Calculations on Ir4La2NiSn3 (space group P-4m2, no. 115) with r²SCAN yield a magnetic moment of 0.00 μB per formula unit. Calculations on Ca6VCo3O12 (space group C2) with PBE+U (remark: another spin order may be lower) yield a total magnetic moment of 2.00 μB/formula unit.